| Formula | Symmetry | System | Method | Ionisation energy of the most stable surface (G₀W₀) [eV] | E_vac − E_CBM (G0W0, most stable face) [eV] |
|---|---|---|---|---|---|
| cubic TaInF6 | Fm-3m, no. 225 | (100) slab | band alignment in G0W0 (on r2SCAN's bands) | 9.23 | 1.61 |
| BaPbSi2O6 | P21 | (001) surface | band alignment in G0W0 (on r2SCAN's bands) | 6.72 | 0.63 |
| wolframite-type TaScO4 | - | (010) slab | band alignment in G0W0 (on r2SCAN's bands) | 8.48 | 2.11 |